DFT results

Crystal	Symmetry	Method	Result
rhombohedral GaPtRh<sub>2</sub>Sc<sub>4</sub>	R-3m	DFT-r2SCAN	interband ε2 (3 eV) 9.0; interband ε2 (5 eV) 13
Au3Zn13	Amm2	DFT-r2SCAN	interband ε2 (3 eV) 6.9; interband ε2 (5 eV) 3.1
tetragonal PtCo<sub>3</sub>	I4/mmm	DFT-r2SCAN	interband ε2 (0.5 eV) 107; interband ε2 (0.75 eV) 61; interband ε2 (1 eV) 42; interband ε2 (1.25 eV) 30; interband ε2 (1.5 eV) 27; interband ε2 (2 eV) 21
La3Pd4Si4	Immm	DFT-r2SCAN	interband ε2 (3 eV) 9.4; interband ε2 (5 eV) 7.3
SrIr6In12	R-3m	DFT-r2SCAN	interband ε2 (3 eV) 11; interband ε2 (5 eV) 7.9
cubic GaMn<sub>4</sub>Nb	F-43m	DFT-r2SCAN	interband ε2 (0.5 eV) 79; interband ε2 (0.75 eV) 55; interband ε2 (1 eV) 46; interband ε2 (1.25 eV) 48; interband ε2 (1.5 eV) 43; interband ε2 (2 eV) 32
hexagonal SnCuY	P6<sub>3</sub>mc	DFT-r2SCAN	interband ε2 (3 eV) 11; interband ε2 (5 eV) 9.7
hexagonal GaAuLa	P-6m2	DFT-r2SCAN	interband ε2 (3 eV) 8.8; interband ε2 (5 eV) 8.7
tetragonal ThBiTe	P4/nmm	r2SCAN+rVV10	interband ε2 (3 eV) 16; interband ε2 (5 eV) 11
orthorhombic Ir<sub>2</sub>Mg<sub>5</sub>Sr	Immm	DFT-r2SCAN	interband ε2 (0.5 eV) 52; interband ε2 (0.75 eV) 40; interband ε2 (1 eV) 31; interband ε2 (1.25 eV) 23; interband ε2 (1.5 eV) 20; interband ε2 (2 eV) 16
Sc2Ti2Ge2C	I4/mmm	DFT-r2SCAN	interband ε2 (3 eV) 15; interband ε2 (5 eV) 8.8
tetragonal GaMoHf<sub>2</sub>	P4/mmm	DFT-r2SCAN	interband ε2 (3 eV) 21; interband ε2 (5 eV) 10
Ca6Ag5Al	Immm	DFT-r2SCAN	interband ε2 (3 eV) 5.5; interband ε2 (5 eV) 3.4
rhombohedral Pa<sub>2</sub>O<sub>4</sub>F	R-3m	DFT-r2SCAN	interband ε2 (3 eV) 0.34; interband ε2 (5 eV) 6.1
Ti2MoGa	P4/mmm	DFT-r2SCAN	interband ε2 (0.5 eV) 55; interband ε2 (0.75 eV) 29; interband ε2 (1 eV) 23; interband ε2 (1.25 eV) 22; interband ε2 (1.5 eV) 26; interband ε2 (2 eV) 26
tetragonal IrLa<sub>3</sub>S<sub>2</sub>	I4/mmm	r2SCAN+rVV10	interband ε2 (3 eV) 8.1; interband ε2 (5 eV) 6.6